r²SCAN gives SrZrCu₄Al₂ (P-6m2, No. 187) an unscreened free-carrier plasma energy ħω_p of 3.60 eV, a lowest principal unscreened plasma frequency of 1.83 eV, a first (lowest) plasmon energy of 13.33 eV, a solar energy absorption of an opaque layer of 46 %, a VLT (10 nm film) of 26 % and a hyperbolic bandwidth of 0.12 eV.

r²SCAN predicts that Ta₃Al₂Si₄ (C2, No. 5) has an unscreened free-carrier plasma energy ħω_p of 3.77 eV, a lowest principal unscreened plasma frequency of 3.43 eV, a first (lowest) plasmon energy of 19.98 eV, a solar energy absorption of an opaque layer of 51 %, a VLT (10 nm film) of 27 % and a hyperbolic bandwidth of 0.00 eV.

r²SCAN gives UCoGa (P-62m, No. 189) an unscreened free-carrier plasma energy ħω_p of 2.56 eV, a lowest principal unscreened plasma frequency of 2.16 eV, a first (lowest) plasmon energy of 15.89 eV, a solar energy absorption of an opaque layer of 41 %, a VLT (10 nm film) of 17 % and a hyperbolic bandwidth of 0.00 eV.

r²SCAN predicts that Sr₂Mg₂Pd (C2/c, No. 15) has an unscreened free-carrier plasma energy ħω_p of 3.17 eV, a lowest principal unscreened plasma frequency of 2.48 eV, a first (lowest) plasmon energy of 8.26 eV, a plasmonic figure of merit −ε′/ε″ at 633 nm of 1.1, a solar energy absorption of an opaque layer of 32 % and a VLT (10 nm film) of 47 %.

r²SCAN predicts that AgZn8Ga6 (R-3) has an unscreened free-carrier plasma energy ħω_p of 6.14 eV, a lowest principal unscreened plasma frequency of 6.08 eV, a first (lowest) plasmon energy of 12.83 eV, a plasmonic figure of merit −ε′/ε″ at 633 nm of 1.4, a solar energy absorption of an opaque layer of 15 % and a VLT (10 nm film) of 10 %.

r²SCAN predicts that ordered CoPtGe₀.₅Si₀.₅ (P4mm, No. 99) has an unscreened free-carrier plasma energy ħω_p of 3.36 eV, a lowest principal unscreened plasma frequency of 2.96 eV, a first (lowest) plasmon energy of 20.22 eV, a solar energy absorption of an opaque layer of 47 %, a VLT (10 nm film) of 22 % and a hyperbolic bandwidth of 0.00 eV.

r²SCAN gives Ru₉Zn₇Sb₈ (Fm-3m, No. 225) an unscreened free-carrier plasma energy ħω_p of 2.02 eV, a first (lowest) plasmon energy of 19.62 eV, a solar energy absorption of an opaque layer of 53 %, a VLT (10 nm film) of 27 % and an average imaginary part of the interband relative permittivity (800–2500 nm) of 24.

r²SCAN predicts that Hf₂C (P-3m1, No. 164) has an unscreened free-carrier plasma energy ħω_p of 3.99 eV, a lowest principal unscreened plasma frequency of 2.89 eV, a first (lowest) plasmon energy of 17.59 eV, a solar energy absorption of an opaque layer of 53 %, a VLT (10 nm film) of 46 % and a hyperbolic bandwidth of 0.00 eV.

r²SCAN predicts that Ca4In2Al (R-3m) has an unscreened free-carrier plasma energy ħω_p of 2.77 eV, a lowest principal unscreened plasma frequency of 2.33 eV, a first (lowest) plasmon energy of 10.36 eV, a plasmonic figure of merit −ε′/ε″ at 633 nm of 0.36, a solar energy absorption of an opaque layer of 40 % and a VLT (10 nm film) of 31 %.

r²SCAN predicts that YPd₄As₂ (P4₂/mnm, No. 136) has an unscreened free-carrier plasma energy ħω_p of 3.71 eV, a lowest principal unscreened plasma frequency of 3.02 eV, a first (lowest) plasmon energy of 15.36 eV, a plasmonic figure of merit −ε′/ε″ at 633 nm of 0.38, a solar energy absorption of an opaque layer of 40 % and a VLT (10 nm film) of 35 %.

r²SCAN predicts that Ba₂SrCu₂ (P4/mbm, No. 127) has an unscreened free-carrier plasma energy ħω_p of 2.12 eV, a lowest principal unscreened plasma frequency of 2.04 eV, a first (lowest) plasmon energy of 7.39 eV, a plasmonic figure of merit −ε′/ε″ at 633 nm of 0.65, a solar energy absorption of an opaque layer of 40 % and a VLT (10 nm film) of 45 %.

r²SCAN predicts that La₄Pd₃Ga (Pmm2, No. 25) has an unscreened free-carrier plasma energy ħω_p of 3.00 eV, a lowest principal unscreened plasma frequency of 2.07 eV, a first (lowest) plasmon energy of 10.89 eV, a plasmonic figure of merit −ε′/ε″ at 633 nm of 0.16, a solar energy absorption of an opaque layer of 43 % and a VLT (10 nm film) of 33 %.

r²SCAN predicts that La2Cu3 (Cmce) has an unscreened free-carrier plasma energy ħω_p of 3.19 eV, a lowest principal unscreened plasma frequency of 2.79 eV, a first (lowest) plasmon energy of 11.04 eV, a plasmonic figure of merit −ε′/ε″ at 633 nm of 0.65, a solar energy absorption of an opaque layer of 35 % and a VLT (10 nm film) of 28 %.

r²SCAN predicts that NaPt₂Ga₂ (P4/mbm, No. 127) has an unscreened free-carrier plasma energy ħω_p of 5.52 eV, a lowest principal unscreened plasma frequency of 5.32 eV, a first (lowest) plasmon energy of 14.52 eV, a plasmonic figure of merit −ε′/ε″ at 633 nm of 0.43 and a solar energy absorption of an opaque layer of 40 %.

r²SCAN predicts that PrIr4B4 (P42/n) has an unscreened free-carrier plasma energy ħω_p of 2.44 eV, a lowest principal unscreened plasma frequency of 1.68 eV, a first (lowest) plasmon energy of 19.09 eV, a solar energy absorption of an opaque layer of 50 %, a VLT (10 nm film) of 23 % and a hyperbolic bandwidth of 0.00 eV.

r²SCAN gives ScRh4 (I4/m) an unscreened free-carrier plasma energy ħω_p of 3.99 eV, a lowest principal unscreened plasma frequency of 3.62 eV, a first (lowest) plasmon energy of 9.81 eV, a plasmonic figure of merit −ε′/ε″ at 633 nm of 0.37, a solar energy absorption of an opaque layer of 29 % and a VLT (10 nm film) of 10 %.

r²SCAN gives Ba₃CaGa₃ (P6₃/mmc, No. 194) an unscreened free-carrier plasma energy ħω_p of 1.78 eV, a lowest principal unscreened plasma frequency of 1.62 eV, a first (lowest) plasmon energy of 9.62 eV, a solar energy absorption of an opaque layer of 50 %, a VLT (10 nm film) of 24 % and a hyperbolic bandwidth of 0.00 eV.

r²SCAN gives Pt₉Cu₂Au (P4/mmm, No. 123) an unscreened free-carrier plasma energy ħω_p of 5.64 eV, a lowest principal unscreened plasma frequency of 5.32 eV, a plasmonic figure of merit −ε′/ε″ at 633 nm of 0.88, a solar energy absorption of an opaque layer of 22 %, a VLT (10 nm film) of 20 % and a hyperbolic bandwidth of 0.00 eV.

r²SCAN+rVV10 predicts that BaAu3As3 (Pm-3n) has an unscreened free-carrier plasma energy ħω_p of 3.12 eV, a first (lowest) plasmon energy of 10.60 eV, a solar energy absorption of an opaque layer of 50 %, a VLT (10 nm film) of 24 % and an average imaginary part of the interband relative permittivity (800–2500 nm) of 15.

r²SCAN gives Y4Pd3Sn (Pmm2) an unscreened free-carrier plasma energy ħω_p of 3.31 eV, a lowest principal unscreened plasma frequency of 1.87 eV, a first (lowest) plasmon energy of 12.04 eV, a plasmonic figure of merit −ε′/ε″ at 633 nm of 0.22, a solar energy absorption of an opaque layer of 45 % and a VLT (10 nm film) of 33 %.

r²SCAN gives Ba₂MgZn₂ (C2/c, No. 15) an unscreened free-carrier plasma energy ħω_p of 2.50 eV, a lowest principal unscreened plasma frequency of 2.22 eV, a first (lowest) plasmon energy of 9.18 eV, a plasmonic figure of merit −ε′/ε″ at 633 nm of 1.0, a solar energy absorption of an opaque layer of 35 % and a VLT (10 nm film) of 45 %.

r²SCAN gives BaLaZn₄ (P6/mmm, No. 191) an unscreened free-carrier plasma energy ħω_p of 3.63 eV, a lowest principal unscreened plasma frequency of 1.77 eV, a first (lowest) plasmon energy of 11.23 eV, a plasmonic figure of merit −ε′/ε″ at 633 nm of 0.40, a solar energy absorption of an opaque layer of 40 % and a VLT (10 nm film) of 33 %.

r²SCAN predicts that Ni₁₂Pt₂Si₇ (P-6, No. 174) has an unscreened free-carrier plasma energy ħω_p of 4.22 eV, a lowest principal unscreened plasma frequency of 3.88 eV, a first (lowest) plasmon energy of 19.38 eV, a solar energy absorption of an opaque layer of 45 %, a VLT (10 nm film) of 26 % and a hyperbolic bandwidth of 0.00 eV.

r²SCAN predicts that MnCu₅Sn₂ (P4/mmm, No. 123) has an unscreened free-carrier plasma energy ħω_p of 6.23 eV, a lowest principal unscreened plasma frequency of 6.05 eV, a first (lowest) plasmon energy of 15.06 eV, a plasmonic figure of merit −ε′/ε″ at 633 nm of 0.49, a solar energy absorption of an opaque layer of 32 % and a VLT (10 nm film) of 25 %.

r²SCAN gives MoPt₂Ge₂Si (Pmc2₁, No. 26) an unscreened free-carrier plasma energy ħω_p of 3.47 eV, a lowest principal unscreened plasma frequency of 2.57 eV, a first (lowest) plasmon energy of 19.97 eV, a solar energy absorption of an opaque layer of 52 %, a VLT (10 nm film) of 23 % and a hyperbolic bandwidth of 0.00 eV.

r²SCAN gives Ca₂YRh₄Sb₃ (P-4m2, No. 115) an unscreened free-carrier plasma energy ħω_p of 2.59 eV, a lowest principal unscreened plasma frequency of 2.46 eV, a first (lowest) plasmon energy of 14.28 eV, a solar energy absorption of an opaque layer of 50 %, a VLT (10 nm film) of 34 % and a hyperbolic bandwidth of 0.00 eV.

r²SCAN predicts that Mg₂IrCu (Fm-3m, No. 225) has an unscreened free-carrier plasma energy ħω_p of 6.34 eV, a first (lowest) plasmon energy of 15.05 eV, a plasmonic figure of merit −ε′/ε″ at 633 nm of 0.84, a solar energy absorption of an opaque layer of 28 %, a VLT (10 nm film) of 32 % and an average imaginary part of the interband relative permittivity (800–2500 nm) of 38.

r²SCAN gives HfCo₄Ir (F-43m, No. 216) an unscreened free-carrier plasma energy ħω_p of 3.21 eV, a first (lowest) plasmon energy of 17.58 eV, a plasmonic figure of merit −ε′/ε″ at 633 nm of 0.26, a solar energy absorption of an opaque layer of 37 %, a VLT (10 nm film) of 23 % and an average imaginary part of the interband relative permittivity (800–2500 nm) of 62.

r²SCAN gives U₃Fe₂Si₇ (Cmmm, No. 65) an unscreened free-carrier plasma energy ħω_p of 1.61 eV, a lowest principal unscreened plasma frequency of 1.15 eV, a first (lowest) plasmon energy of 17.60 eV, a solar energy absorption of an opaque layer of 46 %, a VLT (10 nm film) of 20 % and a hyperbolic bandwidth of 0.00 eV.

r²SCAN predicts that Mg₄Pd₂Zn (P4/mmm, No. 123) has an unscreened free-carrier plasma energy ħω_p of 6.96 eV, a lowest principal unscreened plasma frequency of 6.65 eV, a first (lowest) plasmon energy of 11.06 eV, a plasmonic figure of merit −ε′/ε″ at 633 nm of 1.8, a solar energy absorption of an opaque layer of 19 % and a VLT (10 nm film) of 34 %.

r²SCAN predicts that Sr₂Pt₃ZnSn₄ (P-4m2, No. 115) has an unscreened free-carrier plasma energy ħω_p of 4.89 eV, a lowest principal unscreened plasma frequency of 3.92 eV, a first (lowest) plasmon energy of 12.32 eV, a plasmonic figure of merit −ε′/ε″ at 633 nm of 0.36, a solar energy absorption of an opaque layer of 38 % and a VLT (10 nm film) of 31 %.

r²SCAN gives Y₃Rh₈Cu (R3m, No. 160) an unscreened free-carrier plasma energy ħω_p of 4.07 eV, a lowest principal unscreened plasma frequency of 3.80 eV, a first (lowest) plasmon energy of 10.06 eV, a plasmonic figure of merit −ε′/ε″ at 633 nm of 0.40, a solar energy absorption of an opaque layer of 32 % and a VLT (10 nm film) of 18 %.